Simulation summary

When Hf2IrPd in Cmcm is calculated with r²SCAN, the lattice constant a is 3.498 Å, the lattice constant b is 19.37 Å, the lattice constant c is 4.319 Å, the density is 14.88 g/cm³, the mean distance to the nearest neighbour is 2.682 Å and the shortest distance between two atoms is 2.644 Å.

In experiments on unstrained Nb3Au (A15, Pm-3n), a = 5.2 Å. We ran r²SCAN on Nb3Au in Pm-3n (+1.5% biaxial strain in the (111) plane) and found that its lattice constant a is 5.237 Å, its density is 11.01 g/cm³, its mean distance to the nearest neighbour is 2.693 Å, its shortest distance from Nb to its first shell of neighbours is 2.619 Å, its longest distance from Nb to its first shell of neighbours is 3.283 Å and its strain normal to the (111) plane is -1.872 %.